Task: estimate the DFT (PBEsol) result for WZr3Si2Ge2 in Pm.
Answer: cell volume V (8 atoms) 135.1 Å³

Q: What does DFT (r2SCAN) give for the La-Dy compound La3Dy in I4/mmm, #139?
A: The cell volume V (Z = 2) is 286.2 Å³.

Task: estimate the DFT-LDA result for PdPtBr4 in Pc.
Answer: cell volume V 285.5 Å³ and number of atoms in the cell 12

Task: estimate the DFT (r2SCAN) result for silicon carbide (SiC) in R-3m, #166.
Answer: cell volume V (hexagonal axes, Z = 6) 131.2 Å³ and volume per atom 10.93 Å³